DFT results

* AgAuZnGeSe4 (I-4): HSE06 unit cell volume (16 atoms) 397.6 Å³
* K4HBr3 (P4/mmm): PBEsol unit cell volume (8 atoms) 265.1 Å³
* AgSn2 (Fm-3m): MACE-MPA-0 (machine-learned potential) unit cell volume 318.3 Å³, number of formula units Z 4
* SnGe4 (C2/m): MACE-MPA-0 (machine-learned potential) unit cell volume 511.8 Å³, number of formula units Z 4
* MnCo3Fe8O16 (P-4m2): PBE+U unit cell volume 311.9 Å³, number of atoms in the cell 28, volume per atom 11.14 Å³
* sodium bromide (Pm-3m): r²SCAN unit cell volume (Z = 1) 50.26 Å³
* aluminum (P6/mmm): SCAN unit cell volume (3 atoms) 50.64 Å³
* B11 TiAu (P4/nmm): BEEF-vdW unit cell volume (Z = 2) 69.68 Å³, volume per atom 17.42 Å³
* Ti4RuAg (P4/mmm): PET-OMat-S (machine-learned potential) unit cell volume (Z = 1) 98.68 Å³, volume per atom 16.45 Å³
* ZnAuF7 (Imma): r²SCAN+rVV10 unit cell volume (Z = 4) 510.8 Å³
* Ag3AuS2 (R-3m): r²SCAN unit cell volume (hexagonal axes) 458.3 Å³, number of formula units Z 3, volume per atom 25.46 Å³
* La3Pt2Sn3 (Cmcm): PBE unit cell volume (32 atoms) 847.7 Å³, volume per atom 26.49 Å³
* Zr4PdAg (P4/mmm): PBEsol unit cell volume 120.1 Å³, number of atoms in the cell 6
* cubic spinel cadmium chromite: r²SCAN unit cell volume 638.4 Å³, number of formula units Z 8
* Mg3Pb3S4Se2 (Cm): WC unit cell volume 553.9 Å³, number of atoms in the cell 24
* Mg2Al2Po5 (P-3m1): r²SCAN+rVV10 unit cell volume 293.0 Å³, number of formula units Z 1
* LaNbInC (P63mc): PBE unit cell volume (8 atoms) 160.8 Å³
* Ba2SnTiO6 (Fm-3m): PET-MAD-S 1.6 (machine-learned potential) unit cell volume 536.8 Å³, number of atoms in the cell 40
* ScFe (Pm-3m): MS0 (remark: doubtful) unit cell volume (2 atoms) 30.73 Å³, volume per atom 15.37 Å³
* CaRuGa2 (Pnma): r²SCAN unit cell volume (Z = 4) 300.8 Å³
* VWSe2S2 (P-6m2): r²SCAN+rVV10 unit cell volume (Z = 1) 115.4 Å³
* Pt (Fm-3m): EAM (force field) unit cell volume (4 atoms) 60.24 Å³, volume per atom 15.06 Å³
* NiVO4 (Imma): r²SCAN+U unit cell volume 237.1 Å³, number of atoms in the cell 24
* MgZn3Hg2O6 (Pm): PBEsol unit cell volume (Z = 1) 142.8 Å³